First-principles data

| Crystal | Symmetry | Method | Bulk modulus K [GPa] |
|---|---|---|---|
| MnGa6 | P21/m | DFT (r2SCAN) | 60 |
| Sb4SiTe7 | P-3m1 | rev-vdW-DF2 | 36 |
| NbFeCoIr | Pmmm | DFT (r2SCAN) | 220 |
| C7H6Cl2N2S | P-1 | r2SCAN+rVV10 | 14 |
| Mg6La2Ge3 | P-62m | DFT-PBEsol | 55 |
| Nb3Mo2WRu3Ni3 | P-1 | DFT-PBEsol | 261 |
| HfNTa | P3m1 | DFT-PBEsol | 244 |
| KAlMo2O8 | P-3m1 | DFT (r2SCAN) | 44 |